{"formula": "TaZr3C2N2", "sg": "Cmmm", "xc": "r2SCAN+SOC", "calculated energy band gap [eV]": 0.00}
{"formula": "Pm-3m ScAl3(111) on P63/mmc Ti3Al(0001)", "xc": "r2SCAN+rVV10", "work of separation [J m-2]": 3.67, "shortest interfacial contact distance [Å]": 2.76, "Φ(ScAl3) − Φ(Ti3Al) [eV]": 0.03}
{"formula": "ordered CaGa1.5Al2.5", "sg": "P-4m2", "xc": "r²SCAN", "real part of the relative permittivity at 633 nm": 7.2, "absorptive part ε2 of the complex permittivity for 633 nm light": 35}
{"formula": "AgGeNbO5", "sg": "C2/c", "case": "holes", "xc": "r2SCAN+SOC", "remark": "The holes are so heavy that they may hop rather than move in bands, which the calculation assumes", "max. power factor/τ (T = 300 K) [×10¹⁰ W/(m K² s)]": 12, "max. power factor/τ (T = 600 K) [×10¹⁰ W/(m K² s)]": 11, "max. power factor/τ (T = 900 K) [×10¹⁰ W/(m K² s)]": 10}
{"formula": "zincblende BeSe", "sg": "F-43m", "case": "(001) biaxial strain, ε = +0.5%", "lab value": "unstrained BeSe (adamantine, F-43m): band gap 4.3 eV (300 K)", "xc": "MGGAC", "calculated energy band gap [eV]": 3.68}
{"formula": "MgAl2O4 spinel", "sg": "Fd-3m", "case": "interstitial H", "xc": "r2SCAN with HSE06 band edges", "spectral width of the emission at T = 300 K (h⁺ capture, initial q = -1) [eV]": 0.86}
{"formula": "Hf(0001) (P6_3/mmc) on V2O5(001) (P2_1/m)", "xc": "r2SCAN+rVV10", "shortest interfacial contact distance [Å]": 2.02, "interface dipole barrier [eV]": -2.45}
{"formula": "In2Ti3S8", "sg": "C2/m", "xc": "r²SCAN", "stiffness coefficient c44 [GPa]": 28.0, "stiffness coefficient c55 [GPa]": 23.1, "stiffness coefficient c66 [GPa]": 26.3, "stiffness coefficient c15 [GPa]": 5.3, "stiffness coefficient c25 [GPa]": -7.1, "stiffness coefficient c35 [GPa]": -8.8}
{"formula": "TlCrS2", "sg": "P2_1/m", "xc": "r²SCAN", "DOS-weighted average of E − E_VBM over occupied S 3p states [eV]": -2.84}
{"formula": "LuGa2AlO6", "sg": "R-3", "xc": "DSH", "calculated energy band gap [eV]": 6.67}
{"formula": "CaLu3CO3", "sg": "Pm-3m", "xc": "r²SCAN", "net magnetization [μ_B/atom]": 0.00}
{"formula": "Ba3Fe2ZrO8", "sg": "P-3m1", "xc": "r2SCAN+U", "Néel temperature TN [K]": 31, "mean-field estimate of the ordering temperature [K]": 43, "TCW [K]": -70, "magnon bandwidth W [meV]": 4.8, "fastest spin-wave speed [km s⁻¹]": 2.8}